DFT results

Crystal, Space group, Functional, Remark, Result
La8As5S3, #166, WC, -, unit cell volume (hexagonal axes) 1311 Å³; number of formula units Z 3
VNbN2 (vanadium niobium nitride), #156, CHGNet 0.3.0 (machine-learned potential), doubtful: it relaxed to a cell whose proportions differ from the given one's by over 8%, unit cell volume (4 atoms) 48.51 Å³
Ga2InBP4, #44, GFN1-xTB (tight binding), -, unit cell volume 661.6 Å³; number of formula units Z 4
BaZnSn4 intermetallic, #63, r2SCAN meta-GGA, -, unit cell volume (24 atoms) 714.2 Å³
Zr4B2TeSe, P-6m2, r2SCAN meta-GGA, -, unit cell volume 147.9 Å³; number of formula units Z 1; volume per atom 18.49 Å³
RaCuCmO2(BO3), #100, r²SCAN+U, -, unit cell volume (18 atoms) 234.9 Å³; volume per atom 13.05 Å³
TiNbB (titanium niobium boride), #156, DFT (PBE), -, unit cell volume 43.44 Å³; number of atoms in the cell 3; volume per atom 14.48 Å³
Zr4IrPt intermetallic, #124, PET-MAD-S 1.6 (machine-learned potential), -, unit cell volume 243.3 Å³; number of formula units Z 2; volume per atom 20.27 Å³